When CaNa2Ge [Fm-3m] is calculated with r²SCAN, the unit cell volume is 379.6 Å³, the number of atoms in the cell is 16 and the volume per atom is 23.73 Å³.
When PdRb3O2 [P41212] is calculated with r²SCAN, the unit cell volume is 596.2 Å³ and the number of formula units Z is 4.
We ran GGA-PBEsol on MoBa3N3 [Cmcm] and found that its unit cell volume (Z = 4) is 608.4 Å³ and its volume per atom is 21.73 Å³.
We ran r²SCAN on Bi2AuNi9 [P4/mmm] and found that its unit cell volume (Z = 1) is 158.3 Å³.
We ran r2SCAN+D3(BJ) on SrBa5B2P2O6 [P-6m2] and found that its unit cell volume is 341.4 Å³, its number of atoms in the cell is 16 and its volume per atom is 21.34 Å³.
We ran r²SCAN on Au2BiScO4 [P-3m1] and found that its unit cell volume (Z = 1) is 127.7 Å³ and its volume per atom is 15.97 Å³.
When NiCoRuSi6 [Imm2] is calculated with MACE-MPA-0 (machine-learned potential), the unit cell volume (Z = 2) is 249.7 Å³ and the volume per atom is 13.87 Å³.
We ran MACE-MPA-0 (machine-learned potential) on WV2Si2 [P4/mbm] and found that its unit cell volume (Z = 2) is 133.9 Å³ and its volume per atom is 13.39 Å³.